With r2SCAN+rVV10, we obtain for amorphous C46H32Si22 at 2.333 g/cm³ (remark: a learned potential made the glass) a scalar pressure P of 2.8 GPa. Calculations on a-Si0.91N0.09 (ρ = 2.351 g/cm³) with r2SCAN+rVV10 (remark: a learned potential made the glass) yield a scalar pressure P of -1.0 GPa. Calculations on amorphous C58H42 at 2.461 g/cm³ with r2SCAN+rVV10 (remark: a learned potential made the glass; the glass is under strong stress) yield a scalar pressure P of 29.5 GPa.